Compound	Symmetry	Case	Functional	Remark	Result
LaCu₂As₂	P4/nmm, No. 129	-	r2SCAN	-	small-sphere absorption in water over the 400–700 nm range 13 μm²/μm³; small-sphere absorption in water over the 700–1350 nm range 6.3 μm²/μm³
MgNiAl	Imma	-	r2SCAN	-	reflectance (λ = 450 nm) 52 %; reflectance (λ = 550 nm) 54 %; reflectance (λ = 633 nm) 59 %; reflectance (λ = 650 nm) 60 %
La₃PtCu	C2/m, No. 12	-	SG4	doubtful: it includes the strain energy of another functional's geometry	heat of formation -0.43 eV/atom
AlSe	R-3m, No. 166	-	HSE06+D3	-	calculated min. direct gap 2.93 eV; calculated SOC-corrected band gap 1.62 eV; theoretical density 3.67 g/cm3; energy relative to competing phases 46 meV atom⁻¹
black dioptase (CuSiO3)	R-3	-	r2SCAN	-	total magnetic moment per atom 0.00 μB/atom
K3NbS4	Pnma	-	r2SCAN+rVV10	-	distance between the nearest niobium and sulfur atoms 2.27 Å; distance between the nearest potassium and sulfur atoms 3.10 Å
La₂HfSe₅	Pnma, No. 62	-	r2SCAN	-	electron effective mass 0.79 mₑ
BS₂	P2₁/c, No. 14	-	r2SCAN+rVV10	-	electron effective mass mn* (density of states) 2.3 mₑ; CB effective density of states at 300 K 8.9e+19 cm^-3; energy separation between the two lowest conduction bands 0.00 eV; hole effective mass 2.9 mₑ; mh* (DOS) 4.5 mₑ; Nv at 300 K 2.4e+20 cm^-3
C9H9NO3	P-1	-	r2SCAN+rVV10	-	heat of formation -0.13 eV/atom
Ruddlesden–Popper Ba₃Sn₂O₇	-	substitutional antimony impurity at the tin site	HSE06	-	transition level ε(+1/0) measured from the VBM 3.52 eV; transition level ε(+1/0) measured down from the CBM 0.02 eV
Po₃Br	P-1, No. 2	-	r2SCAN+rVV10	-	Po 6p orbital occupancy per atom 3.8; centroid of the occupied Po 6p PDOS (EF = 0) -3.25 eV; Br 4p orbital occupancy per atom 5.5; centroid of the occupied Br 4p PDOS (EF = 0) -2.95 eV
Ba6HfO8	Fm-3m	-	LDA	-	calculated smallest direct gap 2.321 eV
Nb₅Rh	P2/m, No. 10	-	r2SCAN	-	density of electronic states g(E) within roughly 0.4 eV on either side of the Fermi level 0.815 states/eV per atom
ScCoNi₂Ga₄	R-3m, No. 166	-	r2SCAN	-	average spin moment ms per Co site including the moments it induces 1.35 μ_B
La₅ScMg₄	P4/mmm, No. 123	-	r2SCAN	-	Vzz at the Sc nucleus 1.64 ×10²¹ V/m²; Sc quadrupolar asymmetry parameter ηQ 0.00; magnitude of the Sc quadrupole coupling constant 8.70 MHz; highest Sc NQR frequency 1.86 MHz
Ba₅La₃Se₈	R-3m, No. 166	-	r2SCAN+rVV10	-	centroid of the occupied Se 4p PDOS (EF = 0) -3.90 eV